Computed values

- In3NAsSb (Cm, no. 8): vdW-DF unit cell volume 674.4 Å³, number of formula units Z 4
- LiI7 (P-1, no. 2): r2SCAN+rVV10 unit cell volume 659.8 Å³, number of formula units Z 2
- Lu2Sn2O7 (Fd-3m): r2SCAN unit cell volume (88 atoms) 1093 Å³, volume per atom 12.42 Å³
- Ga2ZrO5 (P2/c): r2SCAN unit cell volume 838.4 Å³, number of formula units Z 10
- CaMg6Ag6 (Immm, no. 71): r2SCAN unit cell volume 523.6 Å³, number of atoms in the cell 26
- Ga8C (C2/c, no. 15): r2SCAN unit cell volume (Z = 16) 2730 Å³
- ScTaO4 (Cmc2_1, no. 36): PBE unit cell volume (24 atoms) 314.3 Å³, volume per atom 13.10 Å³
- CeB6 (Pm-3m): rev-vdW-DF2 unit cell volume 69.30 Å³, number of atoms in the cell 7